DFT results

With HSE06+D3, we obtain for C4Br2F6Te [C2/c] (at 6 GPa) a volume of 14.3 Å³/atom.